First-principles data

Within r²SCAN+U+rVV10, monoclinic AuVI$_6$ (C2/m) is found to have a formation energy relative to the convex hull of 59 meV/atom, a DOS at E$_F$ of 0.43 per eV per atom, a band value of the electronic specific heat coefficient of 8.16 mJ/(mol K²), a density of 5.92 g/cm3 and a ΔH$_f$ (incl. SOC) of -0.251 eV atom⁻¹. tetragonal Ni$_{15}$RhGe$_4$ (P4/mmm) was studied in r2SCAN, where its formation energy relative to the convex hull equals 38 meV/atom, its cohesive energy E$_c$ equals 4.71 eV atom⁻¹, its DOS at E$_F$ equals 0.68 per eV per atom, its band value of the electronic specific heat coefficient equals 32.2 mJ/(mol K²) and its density equals 9.49 g/cm3. monoclinic ZrCo$_3$As$_2$ (C2/m) was studied in r2SCAN, where its formation energy relative to the convex hull equals 52 meV/atom, its cohesive energy E$_c$ equals 4.73 eV atom⁻¹, its DOS at E$_F$ equals 0.38 per eV per atom, its band value of the electronic specific heat coefficient equals 5.34 mJ/(mol K²) and its density equals 8.51 g/cm3. Within r2SCAN, orthorhombic Mg$_6$Ni$_5$ (Immm) is found to have a formation energy relative to the convex hull of 89 meV/atom, a cohesive energy E$_c$ of 3.10 eV atom⁻¹, a DOS at E$_F$ of 0.36 per eV per atom, a band value of the electronic specific heat coefficient of 9.2 mJ/(mol K²) and a density of 4.44 g/cm3.